First-principles data

r2SCAN+rVV10 run on H4Li2Mg (space group #55) (remark: the crystal is unstable) finished: reaction energy for H2 evolution = 0.68 eV per molecule